{"compound": "Ti2Zn3GeN6", "space_group": "No. 8", "method": "DFT (r2SCAN)", "net magnetization [μB/atom]": 0.00}
{"compound": "MoNaCs2F6", "space_group": "No. 225", "method": "r²SCAN+U", "net magnetization [μB/atom]": 0.30}
{"compound": "Pd3Ni3Sc2", "space_group": "No. 47", "method": "DFT (r2SCAN)", "net magnetization [μB/atom]": 0.12}
{"compound": "In3FeNa4O8", "space_group": "No. 166", "method": "r²SCAN+U", "net magnetization [μB/atom]": 0.00}
{"compound": "Fe4Co9Al3", "space_group": "Pm-3m", "method": "OFR2", "net magnetization [μB/atom]": 1.47}
{"compound": "Cu4AgYO8", "space_group": "No. 82", "method": "DFT (r2SCAN)", "net magnetization [μB/atom]": 0.00}
{"compound": "PbHgNa2", "space_group": "No. 63", "method": "r²SCAN+rVV10", "net magnetization [μB/atom]": 0.00}
{"compound": "Au2CaBaGe2", "space_group": "No. 164", "method": "DFT (r2SCAN)", "net magnetization [μB/atom]": 0.00}
{"compound": "PdGd", "space_group": "No. 63", "method": "PBE+D3", "remark": "in its own antiferromagnetic order", "net magnetization [μB/atom]": 0.00}
{"compound": "Ta4NiS8", "space_group": "No. 164", "method": "r²SCAN+rVV10", "net magnetization [μB/atom]": 0.00}
{"compound": "Mn2Te2Se", "space_group": "C2/m", "method": "HSE06+D3", "remark": "the magnetic order is undecided", "net magnetization [μB/atom]": 0.06}
{"compound": "Ba2Ni2CuN2", "space_group": "Cmce", "method": "DFT (r2SCAN)", "net magnetization [μB/atom]": 0.00}